PBEsol + SOC run on C2HfZr (R-3m) finished: electron-phonon coupling parameter λep = 0.16, relative contribution of the three lowest phonon branches to λ = 22 %, SC transition temperature (Tc) = 0.00 K, superconducting Tc from anisotropic theory = 0.00 K, γ (with electron-phonon mass enhancement) = 1.3 mJ/(K² mol of formula units), spin-summed density of states at the Fermi energy = 0.12 per eV per atom
r²SCAN run on Pd5Sr (P6/mmm) finished: electron-phonon coupling parameter λep = 0.37, relative contribution of the three lowest phonon branches to λ = 37 %, SC transition temperature (Tc) = 0.11 K, superconducting Tc from anisotropic theory = 0.20 K, critical temperature Tc estimated with McMillan's equation = 0.13 K, Tc (Allen-Dynes) = 0.13 K
r²SCAN run on CsCl-type RuSi finished: electron-phonon coupling parameter λep = 0.15, relative contribution of the three lowest phonon branches to λ = 74 %, SC transition temperature (Tc) = 0.00 K, superconducting Tc from anisotropic theory = 0.00 K, γ (with electron-phonon mass enhancement) = 0.61 mJ/(K² mol of formula units), spin-summed density of states at the Fermi energy = 0.11 per eV per atom
GGA-PBEsol run on GdOs2B2 (Fddd) finished: spin-resolved e-ph coupling parameter λ (minority spin) = 0.37, electron–phonon transport coupling constant λtr for minority-spin carriers = 0.38